Computed values

Crystal	Symmetry	Case	measured	Method	Remark	Result
S5 Te1 Zr3	P31m	2D form, 1 layer	-	HSE06+D3	-	cleaving energy 0.2 J m⁻²
NbS2 (niobium(IV) sulfide)	C2/m	-	NbS2 (phase not stated): formation enthalpy = -356 kJ/mol (298.15 K)	rev-vdW-DF2	-	formation energy per atom -1.1 eV per atom
titanite-type CaGe2O5	C2/c	Al substitutional on Ge (AlGe), site 4a at 0 0 0	-	r2SCAN with HSE06 band edges	further charges may be stable	emission linewidth at 300 K for electron capture by the 0 charge state 0.71 eV
Ba1 Cd1 Ga4 O8	P-31m	-	-	r2SCANh	without LO-TO splitting	maximum zone-center phonon frequency (no LO-TO splitting) 853 cm^-1